Computed values

r²SCAN gives rubidium cerium copper phosphide (RbCeCu2P2) (P-3m1) a 4p-projected electron count per Rb site in the occupied bands of 6.0, a centre of gravity of the occupied Rb 4p states with respect to the Fermi energy of -12.53 eV, a 5d-projected electron count per Ce site in the occupied bands of 2.2, a 4f-projected electron count per Ce site in the occupied bands of 1.1, a centre of gravity of the occupied Ce 4f states with respect to the Fermi energy of -0.40 eV and a 3d-projected electron count per Cu site in the occupied bands of 9.7.
r²SCAN predicts that antimony(III) oxychloride (SbOCl) (P21/c) has a 5s-projected electron count per Sb site in the occupied bands of 1.6, an occupied Sb 5s band centre relative to the VBM of -6.19 eV, a 5p-projected electron count per Sb site in the occupied bands of 1.5, an occupied Sb 5p band centre relative to the VBM of -3.30 eV, a 2p-projected electron count per O site in the occupied bands of 5.0 and an occupied O 2p band centre relative to the VBM of -3.28 eV.
r²SCAN predicts that La3IrPt2Sn3 intermetallic (P-62m) has a 5d-projected electron count per Pt site in the occupied bands of 8.9, a centre of gravity of the occupied Pt 5d states with respect to the Fermi energy of -3.35 eV, a 5s-projected electron count per Sn site in the occupied bands of 1.3, a centre of gravity of the occupied Sn 5s states with respect to the Fermi energy of -7.53 eV, a 5p-projected electron count per Sn site in the occupied bands of 2.7 and a centre of gravity of the occupied Sn 5p states with respect to the Fermi energy of -2.75 eV.
r²SCAN predicts that hafnium zirconium nitride (Hf3ZrN) (Immm) has a 5d-projected electron count per Hf site in the occupied bands of 2.9, a centre of gravity of the occupied Hf 5d states with respect to the Fermi energy of -1.61 eV, a 4d-projected electron count per Zr site in the occupied bands of 2.9, a centre of gravity of the occupied Zr 4d states with respect to the Fermi energy of -1.91 eV, a 2p-projected electron count per N site in the occupied bands of 4.1 and a centre of gravity of the occupied N 2p states with respect to the Fermi energy of -5.15 eV.